Simulation summary

BaLaYHfO₆ (space group No. 4); r2SCAN; cell volume 298.8 Å³; number of formula units Z 2; volume per atom 14.94 Å³
NbSCl (space group P63mc); HSE06+D3; unit cell volume 109.1 Å³; number of atoms in the cell 6
Ti3Ir2AgGaAl2 (space group Amm2); GAM; unit-cell volume 280.4 Å³; number of atoms in the cell 18
Ba3SbN (space group P63/mmc); r2SCAN; conventional cell volume 1008 Å³; number of formula units Z 6; volume per atom 33.60 Å³
SrBaTi₂O₆ (space group No. 225); PW91; unit-cell volume (40 atoms) 503.2 Å³
TiRh₃Au₅ (space group No. 44); r2SCAN; cell volume V 287.6 Å³; number of formula units Z 2
ordered Si₀.₅Ge₀.₅ (space group No. 156); PET-OMAD-S (machine-learned potential); volume of the unit cell 169.7 Å³; number of atoms in the cell 8; volume per atom 21.21 Å³
CoCl₃ (space group No. 12); rev-vdW-DF2; conventional cell volume (16 atoms) 316.9 Å³
B1 BaTe; r2SCAN; volume of the conventional unit cell 352.3 Å³; number of atoms in the cell 8
Mg₂HgS₂Te (space group No. 8); PET-MAD-S 1.6 (machine-learned potential); cell volume V (Z = 2) 323.2 Å³
WZ InAs; PET-OMAD-S (machine-learned potential); volume of the unit cell 113.1 Å³; number of atoms in the cell 4
CsHgI3 (space group Pmm2); r2SCAN+rVV10; volume of the conventional unit cell (5 atoms) 213.6 Å³
Li₃BS₃ (space group No. 62); r2SCAN+rVV10; cell volume V 495.9 Å³; number of atoms in the cell 28
ScZrNO₂ (space group No. 74); MACE-MPA-0 (machine-learned potential); conventional cell volume (Z = 4) 256.6 Å³
CoPt₃GeSi₃ (space group No. 6); PBE; unit cell volume (Z = 1) 117.9 Å³
Ti₂SnO₆ (space group No. 21); PBE; unit cell volume 383.7 Å³; number of formula units Z 2